With GFN1-xTB (tight binding), we obtain for B1 gallium nitride a volume of the unit cell of 88.35 Å³ and a number of formula units Z of 4.
With SevenNet-0 (machine-learned potential), we obtain for Cd4SeTe3 [No. 221] a conventional cell volume of 221.9 Å³ and a number of formula units Z of 1.
Calculations on LiAuO2 [C2/m] with PBE yield a unit cell volume of 94.64 Å³ and a number of atoms in the cell of 8.
With MACE-MPA-0 (machine-learned potential), we obtain for InNSc2Y [No. 123] a conventional cell volume (Z = 1) of 97.46 Å³.
With PBEsol, we obtain for Al2N5Sc3 [No. 139] a unit cell volume of 203.5 Å³ and a number of atoms in the cell of 20.
With r2SCAN+rVV10, we obtain for K2IrBr2Cl4 [I4/mmm] a cell volume of 471.1 Å³ and a number of atoms in the cell of 18.
With r2SCAN+rVV10, we obtain for C16Cl6PtRb4 [No. 8] a unit cell volume of 1977 Å³, a number of atoms in the cell of 108 and a volume per atom of 18.31 Å³.
Calculations on Mo3TaW [No. 107] with SevenNet-0 (machine-learned potential) yield a cell volume V (Z = 2) of 164.3 Å³.
With r2SCAN, we obtain for Ga2Pt5Zn [No. 65] a cell volume V (Z = 2) of 235.0 Å³ and a volume per atom of 14.69 Å³.
Calculations on AgBa6In3Zn2 [No. 71] with PBEsol yield a unit cell volume of 824.2 Å³, a number of formula units Z of 2 and a volume per atom of 34.34 Å³.
With SevenNet-l3i5 (machine-learned potential), we obtain for Ga2Pt [No. 123] a cell volume V (Z = 1) of 55.04 Å³.
Calculations on sodium sulfide [No. 160] with r2SCAN+rVV10 yield a conventional cell volume (hexagonal axes) of 595.6 Å³ and a number of atoms in the cell of 27.
With MACE-MPA-0 (machine-learned potential), we obtain for AlGaN2 [R-3m] a conventional cell volume (hexagonal axes) of 109.2 Å³ and a number of atoms in the cell of 12.
With r2SCAN+U, we obtain for Mo4O11 [No. 7] a cell volume V of 454.2 Å³, a number of formula units Z of 2 and a volume per atom of 15.14 Å³.
Calculations on cubic hafnium(IV) nitride with PBEsol yield a conventional cell volume of 294.3 Å³ and a number of formula units Z of 4.
Calculations on B2NP [No. 156] with PBEsol yield a volume of the unit cell (Z = 1) of 34.76 Å³.
Calculations on LaCu2InSi [P4/nmm] with r2SCAN yield a conventional cell volume (10 atoms) of 190.6 Å³.
Calculations on Cu2PtTi [No. 25] with r2SCAN yield a unit cell volume of 54.72 Å³ and a number of atoms in the cell of 4.
Calculations on AsO5Sb [No. 92] with r2SCAN yield a cell volume V of 406.6 Å³ and a number of formula units Z of 4.
With MACE-MPA-0+D3(BJ) (machine-learned potential), we obtain for AgAlCd2Te4 [No. 121] a cell volume V (Z = 2) of 521.6 Å³.
With r2SCAN, we obtain for RuIr4 [I4/m] a volume of the conventional unit cell of 140.5 Å³, a number of atoms in the cell of 10 and a volume per atom of 14.05 Å³.
With r2SCAN, we obtain for LaSc2Pd3 [P4/mmm] a cell volume V (Z = 1) of 119.1 Å³.
Calculations on InN8Sc7 [No. 10] with PET-OMat-S (machine-learned potential) yield a volume of the unit cell of 187.4 Å³, a number of atoms in the cell of 16 and a volume per atom of 11.71 Å³.
Calculations on titanium dioxide [No. 42] with r2SCAN yield a unit cell volume of 1714 Å³, a number of formula units Z of 48 and a volume per atom of 11.90 Å³.
Calculations on MgZnSe2 [Pmn21] with SevenNet-0 (machine-learned potential) yield a unit-cell volume of 202.3 Å³ and a number of formula units Z of 2.
Calculations on AgF2Na [No. 227] with r2SCAN yield a unit cell volume of 862.1 Å³, a number of atoms in the cell of 64 and a volume per atom of 13.47 Å³.
With r2SCAN, we obtain for GdLa6Se8 [No. 225] a conventional cell volume of 1795 Å³ and a number of atoms in the cell of 60.
Calculations on GeTiZr [No. 189] with vdW-DF2 yield a unit cell volume of 173.4 Å³, a number of atoms in the cell of 9 and a volume per atom of 19.27 Å³.
Calculations on Au2Bi2NaRb3 [No. 6] with HSE06 yield a unit cell volume of 297.7 Å³, a number of formula units Z of 1 and a volume per atom of 37.21 Å³.
Calculations on Nb4S15Ta2 [No. 8] with PBEsol yield a unit cell volume (Z = 2) of 941.2 Å³.
With r2SCAN, we obtain for CMoNSc [No. 186] a volume of the conventional unit cell (8 atoms) of 85.12 Å³.
Calculations on Al7InP8 [No. 160] with PBEsol yield a conventional cell volume (hexagonal axes) of 1010 Å³ and a number of atoms in the cell of 48.